First-principles data

r2SCAN+rVV10 with HSE06 band edges predicts that Pm-3m ScAl3(110) on P42/mnm MgH2(110), fit 4 (remark: this method failed a lab check: a barrier's change between two metals on one substrate) has an n-type barrier height of 1.03 eV and a p-type barrier height of 3.85 eV. r2SCAN + SOC gives holes in Y2Ti2O5S2 (I4/mmm) (remark: The undoped crystal's own electrons and holes change the coefficient by 10 μV/K or more up to 10¹⁸ per cm³ at 900 K, and the second set's often at heavier doping and lower temperature too. Those values hang on the gap, and on giving electrons and holes the same relaxation time. r2SCAN usually makes a gap too narrow. HSE06 gives these bands a gap of 1.91 eV) a Seebeck coefficient α for a doping density of 1e+18/cm³ at 300 K of 513 μV/K, a Seebeck coefficient α for a doping density of 1e+19/cm³ at 300 K of 317 μV/K, a Seebeck coefficient α for a doping density of 1e+20/cm³ at 300 K of 140 μV/K and a Seebeck coefficient α for a doping density of 1e+21/cm³ at 300 K of 55 μV/K.